First-principles data

the Boltzmann equation for a metal (r2SCAN, scaled by Ziman's formula, with PBEsol's spin-orbit correction) predicts that Pt4Au5 in I4/mmm has a Ziman resistivity ρe-ph at T = 77 K (r²SCAN plus SOC correction, if any) of 1.61 uOhm cm.